First-principles data

[HSE06+SOC] triclinic BaNpO4(OH)·H2O [P-1, #2], valence-band holes: Seebeck coefficient α for a doping density of 1e+18/cm³ at room temperature = 658 μV K⁻¹, Seebeck coefficient α for a doping density of 1e+19/cm³ at room temperature = 460 μV K⁻¹, Seebeck coefficient α for a doping density of 1e+20/cm³ at room temperature = 265 μV K⁻¹, Seebeck coefficient α for a doping density of 1e+21/cm³ at room temperature = 87 μV K⁻¹
[DFT (PBEsol)] tetragonal CuLaBaO4 [I4mm, #107], (001) in-plane biaxial strain of +3%: atomic volume = 14.1 Å³/atom
[r²SCAN+rVV10] Mg(OH)2(0001) on a monolayer WS2 substrate (remark: an idealized interface; this method failed its lab check): inverse interfacial capacitance density in the static limit = 7.2 m²/F, additional equivalent oxide thickness (EOT) including ionic relaxation = 2.5 Å
[PBEsol+DMFT at 600 K with a fixed double counting] CrMn4C3 [Cmcm], double counting: fixed, bands: pbesol, kelvin: 600: DMFT magnetic-ion character of the band-edge states (lesser of the two edge values, 0 if there is no gap or a broad band defines it) = 0.00 %